| crystal | symmetry | functional | result |
|---|---|---|---|
| CaMg$_{2}$S$_{3}$O$_{12}$ | P6$_{3}$/m | DFT-r2SCAN | size of the Mg NMR quadrupolar coupling C$_{Q}$ 0.182 MHz; highest Mg NQR frequency 0.055 MHz; V$_{zz}$(S) -0.83 ×10²¹ V/m²; asymmetry parameter of the electric field gradient at S 0.61; size of the S NMR quadrupolar coupling C$_{Q}$ 1.40 MHz; highest S NQR frequency 0.740 MHz |
| TaK$_{2}$Te$_{3}$O$_{12}$ | R$\bar{3}$m | DFT-r2SCAN | size of the Ta NMR quadrupolar coupling C$_{Q}$ 512 MHz; highest Ta NQR frequency 110 MHz; V$_{zz}$(Te) -9.10 ×10²¹ V/m²; asymmetry parameter of the electric field gradient at Te 0.50 |
| CsCu2ICl2 | P21/m | r2SCAN+rVV10 | size of the Cu NMR quadrupolar coupling C$_{Q}$ 14.8 MHz; highest Cu NQR frequency 7.94 MHz; V$_{zz}$(I) 25.6 ×10²¹ V/m²; asymmetry parameter of the electric field gradient at I 0.53; size of the I NMR quadrupolar coupling C$_{Q}$ 426 MHz; highest I NQR frequency 122 MHz |
| EuOHBr | C2/m | DFT-r2SCAN | size of the O NMR quadrupolar coupling C$_{Q}$ 7.85 MHz; highest O NQR frequency 2.35 MHz; V$_{zz}$(H) 4.46 ×10²¹ V/m²; asymmetry parameter of the electric field gradient at H 0.00; size of the H NMR quadrupolar coupling C$_{Q}$ 0.308 MHz; highest H NQR frequency 0.232 MHz |
| Pt$_{3}$Mg$_{2}$Sc | P4/mmm | DFT-r2SCAN | size of the Mg NMR quadrupolar coupling C$_{Q}$ 2.18 MHz; highest Mg NQR frequency 0.654 MHz |
| C18H18ClNO | P-1 | r2SCAN+rVV10 | size of the N NMR quadrupolar coupling C$_{Q}$ 3.12 MHz; highest N NQR frequency 2.83 MHz; V$_{zz}$(Cl) 34.6 ×10²¹ V/m²; asymmetry parameter of the electric field gradient at Cl 0.14; size of the Cl NMR quadrupolar coupling C$_{Q}$ 68.4 MHz; highest Cl NQR frequency 34.3 MHz |
| PdNi$_{2}$Sc$_{2}$ | P4/mbm | DFT-r2SCAN | size of the Ni NMR quadrupolar coupling C$_{Q}$ 23.1 MHz; highest Ni NQR frequency 11.7 MHz; V$_{zz}$(Pd) 7.33 ×10²¹ V/m²; asymmetry parameter of the electric field gradient at Pd 0.00; size of the Pd NMR quadrupolar coupling C$_{Q}$ 117 MHz; highest Pd NQR frequency 35.1 MHz |
| Ru$_{3}$Nb$_{2}$Ca | P4/mmm | DFT-r2SCAN | size of the Nb NMR quadrupolar coupling C$_{Q}$ 13.1 MHz; highest Nb NQR frequency 2.18 MHz |